According to PBEsol, rock-salt LaP (Fm-3m) has a volume of the conventional unit cell (Z = 4) of 213.7 Å³.
According to PBE, wurtzite CdTe (P63mc) has a unit cell volume of 145.1 Å³ and a number of atoms in the cell of 4.
According to PBE, spinel ZnGa2O4 (Fd-3m) has a volume of the conventional unit cell (56 atoms) of 603.1 Å³.
At the HSE06 level, B2 Cr1 Mo1 (Amm2) shows a cell volume V of 73.33 Å³, a number of formula units Z of 2 and a volume per atom of 9.166 Å³.
According to r2SCAN+rVV10, Ca1 P1 Pt3 (P4/nmm) has a unit-cell volume (Z = 2) of 173.9 Å³.
At the PET-OMat-S (machine-learned potential) level, Al5 In1 N6 (C2/m) shows a unit cell volume of 222.1 Å³ and a number of atoms in the cell of 24.
At the rev-vdW-DF2 level, TaSi4C3Ge2 (R3m) shows a cell volume (hexagonal axes) of 425.6 Å³ and a number of atoms in the cell of 30.
At the r2SCAN level, Fe8 Nb3 Rh1 (P3m1) shows a unit-cell volume of 160.2 Å³, a number of atoms in the cell of 12 and a volume per atom of 13.35 Å³.
According to PBEsol, Ge2 Nb1 Sc2 Ti1 (P-4m2) has a cell volume V of 109.2 Å³ and a number of formula units Z of 1.
According to r2SCAN+rVV10, β-NiAl has a volume of the conventional unit cell of 23.29 Å³ and a number of atoms in the cell of 2.
According to r2SCAN, Ca1 Co9 La2 (R-3m) has a volume of the conventional unit cell (hexagonal axes, Z = 3) of 557.6 Å³.
At the PBEsol level, Li3LuAs2 (P-3m1) shows a volume of the unit cell (Z = 1) of 98.59 Å³.
At the r2SCAN level, ordered GaP0.25Sb0.75 (P-4m2) shows a unit-cell volume of 212.4 Å³, a number of atoms in the cell of 8 and a volume per atom of 26.55 Å³.
According to PBEsol, Al4 Mn1 Ni3 (P4/mmm) has a conventional cell volume (Z = 1) of 95.51 Å³.
According to r2SCAN, BaRuO4 (P21/c) has a unit cell volume (24 atoms) of 413.8 Å³ and a volume per atom of 17.24 Å³.
According to r2SCAN, Ca1 Co2 Ge2 (I4/mmm) has a unit cell volume (10 atoms) of 160.0 Å³.
According to LDA, 2H-SiC has a unit cell volume (4 atoms) of 40.96 Å³ and a volume per atom of 10.24 Å³.
According to RPBE, LiIn (Fd-3m) has a unit cell volume (Z = 8) of 342.9 Å³.
According to LDA, half-Heusler TiNiSn has a unit cell volume of 195.5 Å³, a number of atoms in the cell of 12 and a volume per atom of 16.29 Å³.
According to HSE06, S2 Sb1 Sn1 Y4 (P2/m) has a cell volume V of 203.0 Å³ and a number of formula units Z of 1.
At the r2SCAN+rVV10 level, SrGaSbO (R3m) shows a cell volume V (hexagonal axes) of 280.4 Å³ and a number of formula units Z of 3.
At the r2SCAN+U+rVV10 level, KCoScBr6 (C2) shows a unit cell volume (Z = 2) of 560.0 Å³.
According to MS2, Pb1 Si5 (P3m1) has a volume of the unit cell of 136.2 Å³ and a number of formula units Z of 1.
According to r2SCAN+rVV10, Au1 Co3 Fe1 Ti1 (R3m) (remark: doubtful) has a unit cell volume (hexagonal axes, Z = 3) of 229.2 Å³.